Calculated properties

beta-Ga2O3, point defect S_O, lattice site 4i, frac. coords [0.16, 0, 0.61] | HSE06 hybrid DFT (remark: further charges may be stable) | (+2/0) charge transition level above the VBM 1.56 eV | (+2/0) charge transition level below the CBM 2.65 eV
LiCuCO3 (P21/c), Zn on Cu's site | HSE06 hybrid DFT | (+1/0) charge transition level above the VBM 1.68 eV | (+1/0) charge transition level below the CBM 1.88 eV | (0/-1) charge transition level above the VBM 1.90 eV | (0/-1) charge transition level below the CBM 1.67 eV
BaB2Se6 (Cmce), point defect H_i | HSE06 hybrid DFT | (+1/-1) charge transition level above the VBM 0.89 eV | (+1/-1) charge transition level below the CBM 1.82 eV
MgHgCd2Se4 (I-42m), point defect V_Cd | r²SCAN+rVV10 with HSE06 band edges (remark: further charges may be stable) | (-1/-2) charge transition level above the VBM 0.92 eV | (-1/-2) charge transition level below the CBM 0.69 eV